DFT results

## monoclinic CaGe<sub>2</sub>O<sub>5</sub>, H interstitial, in the growth environment that most promotes this defect
r²SCAN with HSE06 band edges results
formation energy with Fermi level at valence band top (charge +1): -2.02 eV
formation energy with Fermi level at valence band top (charge -1): 6.29 eV

## Sm<sub>2</sub>CoScO<sub>6</sub> (P2<sub>1</sub>/c), N at the O position, Wyckoff site 4e at 0.14, 0.21, 0.45, growth conditions giving the lowest defect formation energy
r²SCAN with HSE06 band edges results
formation energy with Fermi level at valence band top (charge +1): 1.76 eV
formation energy with Fermi level at valence band top (charge 0): 3.53 eV
formation energy with Fermi level at valence band top (charge -1): 5.84 eV

## CaLaAgTe<sub>3</sub> (P2<sub>1</sub>/m), Y at the Ca position, in the growth environment that most promotes this defect
r²SCAN+rVV10 with HSE06 band edges results
formation energy with Fermi level at valence band top (charge +1): -0.80 eV
formation energy with Fermi level at valence band top (charge 0): 0.43 eV

## wurtzite-stannite Cu<sub>2</sub>CdSiSe<sub>4</sub>, P at the Si position, in the growth environment that most promotes this defect
r²SCAN with HSE06 band edges results
formation energy with Fermi level at valence band top (charge +1): 0.89 eV
formation energy with Fermi level at valence band top (charge 0): 1.93 eV
formation energy with Fermi level at valence band top (charge -1): 3.13 eV

## ordered MgSn<sub>0.5</sub>Ge<sub>0.5</sub>N<sub>2</sub> (Pmn2<sub>1</sub>), O at the N position, 2a site at x = 0, y = 0.67, z = 0.64, in equilibrium with the competing phases the host would decompose into
r²SCAN with HSE06 band edges results
formation energy with Fermi level at valence band top (charge 0): 2.16 eV

## ordered BaSe<sub>0.5</sub>S<sub>0.5</sub> (R-3m), F at the S position, in the growth environment that most promotes this defect
r²SCAN+rVV10 with HSE06 band edges results
remark: further charges may be stable
formation energy with Fermi level at valence band top (charge +1): -1.87 eV
formation energy with Fermi level at valence band top (charge 0): 1.00 eV

## BaSr<sub>2</sub>As<sub>2</sub> (P-3m1), Co at the Sr position, in the growth environment that most promotes this defect
r²SCAN+rVV10 with HSE06 band edges results
formation energy with Fermi level at valence band top (charge -3): 8.50 eV

## ordered In<sub>0.25</sub>Al<sub>0.75</sub>P (P-43m), antisite P on the Al sublattice, in the growth environment that most promotes this defect
r²SCAN with HSE06 band edges results
formation energy with Fermi level at valence band top (charge +2): -0.59 eV
formation energy with Fermi level at valence band top (charge +1): 0.57 eV
formation energy with Fermi level at valence band top (charge 0): 2.08 eV
formation energy with Fermi level at valence band top (charge -1): 4.13 eV
formation energy with Fermi level at valence band top (charge -2): 6.64 eV